TaNiRh (space group C2) by vdW-DF2 (remark: doubtful: the cell and its end members may not have kept one structure) → alloy formation enthalpy from the Immm parent compounds TaRh2 and TaNi2 -34.61 meV atom⁻¹